DFT results

According to r2SCAN+rVV10 with HSE06 band edges, a hexagonal ZrB2(10-11) contact to tetragonal AlInP2(112) [zincblende (110)] (remark: this method failed a lab check: a barrier's change between two metals on one substrate) has an n-type Schottky barrier height of 0.86 eV and a p-type Schottky barrier height of 1.33 eV.
According to r2SCAN+rVV10 with HSE06 band edges, a cubic VN(100) contact to monoclinic Y2GeO5(10-1) (remark: this method failed a lab check: a barrier's change between two metals on one substrate) has an n-type Schottky barrier height of 1.61 eV and a p-type Schottky barrier height of 4.25 eV.